Computed values

Zr2Mg2C [R-3m] was studied in DFT (r2SCAN), where its ε_1 at 633 nm equals -18 and its imaginary part of the dielectric function at 633 nm equals 20.

Bi2Ag3Sr [C2/m] was studied in r²SCAN+rVV10, where its ε_1 at 633 nm equals 6.1 and its imaginary part of the dielectric function at 633 nm equals 22.

AlPtCaBa [R3m] was studied in r²SCAN+rVV10, where its ε_1 at 633 nm equals -8.7 and its imaginary part of the dielectric function at 633 nm equals 9.1.

Au5Ag6Mg [C2/m] was studied in DFT (r2SCAN), where its ε_1 at 633 nm equals -17 and its imaginary part of the dielectric function at 633 nm equals 3.5.

Ir2Mg2Si [Immm] was studied in DFT (r2SCAN), where its ε_1 at 633 nm equals -2.5 and its imaginary part of the dielectric function at 633 nm equals 9.9.

PdNi2Nb2 [P4/mbm] was studied in DFT (r2SCAN), where its ε_1 at 633 nm equals 11 and its imaginary part of the dielectric function at 633 nm equals 22.

LaIrPdP2 [P4/nmm] was studied in DFT (r2SCAN), where its ε_1 at 633 nm equals 1.1 and its imaginary part of the dielectric function at 633 nm equals 9.9.

Within r²SCAN+rVV10, Y6Sb2AsTe3 [C2/m] is found to have an ε_1 at 633 nm of 6.2 and an imaginary part of the dielectric function at 633 nm of 4.3.

Within DFT (r2SCAN), AuIrY2C [P4/mmm] is found to have an ε_1 at 633 nm of 0.39 and an imaginary part of the dielectric function at 633 nm of 16.

Within DFT (r2SCAN), GaSr2Si [P21/m] is found to have an ε_1 at 633 nm of 7.9 and an imaginary part of the dielectric function at 633 nm of 16.

CoFeTa [Imma] was studied in DFT (r2SCAN), where its ε_1 at 633 nm equals -2.1 and its imaginary part of the dielectric function at 633 nm equals 27.

Within DFT (r2SCAN), GaPt3 [I4/mcm] is found to have an ε_1 at 633 nm of 11 and an imaginary part of the dielectric function at 633 nm of 35.

In4Y2LaCa [R-3m] was studied in DFT (r2SCAN), where its ε_1 at 633 nm equals -3.3 and its imaginary part of the dielectric function at 633 nm equals 26.

Within DFT (r2SCAN), Zn8AuCu4 [I4/mmm] is found to have an ε_1 at 633 nm of -24 and an imaginary part of the dielectric function at 633 nm of 34.

Within DFT (r2SCAN), Cu4ZrY2Si4 [Immm] is found to have an ε_1 at 633 nm of 9.2 and an imaginary part of the dielectric function at 633 nm of 18.

Within DFT (r2SCAN), HoPtGa [Pnma] is found to have an ε_1 at 633 nm of -2.1 and an imaginary part of the dielectric function at 633 nm of 13.

AuCa5Si2 [I4/mcm] was studied in DFT (r2SCAN), where its ε_1 at 633 nm equals 3.1 and its imaginary part of the dielectric function at 633 nm equals 12.

Within DFT (r2SCAN), Pd6RhMg [P4/mmm] is found to have an ε_1 at 633 nm of -14 and an imaginary part of the dielectric function at 633 nm of 23.

SrIn3Ga [I4mm] was studied in DFT (r2SCAN), where its ε_1 at 633 nm equals -0.66 and its imaginary part of the dielectric function at 633 nm equals 29.

Within DFT (r2SCAN), Sc4C2PS [P-6m2] is found to have an ε_1 at 633 nm of 8.4 and an imaginary part of the dielectric function at 633 nm of 8.1.

Sr2AuIn [P4/mmm] was studied in DFT (r2SCAN), where its ε_1 at 633 nm equals -5.5 and its imaginary part of the dielectric function at 633 nm equals 7.1.

Bi2Ag2Pd5 [C2/m] was studied in DFT (r2SCAN), where its ε_1 at 633 nm equals -6.4 and its imaginary part of the dielectric function at 633 nm equals 19.

Within DFT (r2SCAN), Zn15Cu4Ni [P4/mmm] is found to have an ε_1 at 633 nm of -20 and an imaginary part of the dielectric function at 633 nm of 21.

Within DFT (r2SCAN), Ti4C2SbAs [P-6m2] is found to have an ε_1 at 633 nm of -1.3 and an imaginary part of the dielectric function at 633 nm of 18.

ZnCu3Ge [P-1] was studied in DFT (r2SCAN), where its ε_1 at 633 nm equals -17 and its imaginary part of the dielectric function at 633 nm equals 21.

Pa2RbCs2O7 [I4/mmm] was studied in DFT (r2SCAN), where its ε_1 at 633 nm equals 2.6 and its imaginary part of the dielectric function at 633 nm equals 0.90.

Ga3In3Mg [R-3] was studied in DFT (r2SCAN), where its ε_1 at 633 nm equals -46 and its imaginary part of the dielectric function at 633 nm equals 20.

Zn2Ca3Si4 [C2/m] was studied in DFT (r2SCAN), where its ε_1 at 633 nm equals 11 and its imaginary part of the dielectric function at 633 nm equals 12.

SnRh5Ca2Si2 [P4/mbm] was studied in DFT (r2SCAN), where its ε_1 at 633 nm equals -2.6 and its imaginary part of the dielectric function at 633 nm equals 19.

Within DFT (r2SCAN), RhFeZr4 [I422] is found to have an ε_1 at 633 nm of -6.1 and an imaginary part of the dielectric function at 633 nm of 22.

Within DFT (r2SCAN), PtPd3Ba2As4 [P-4m2] is found to have an ε_1 at 633 nm of -4.7 and an imaginary part of the dielectric function at 633 nm of 7.9.

Y6BiP3Se2 [C2/m] was studied in DFT (r2SCAN), where its ε_1 at 633 nm equals 6.3 and its imaginary part of the dielectric function at 633 nm equals 5.2.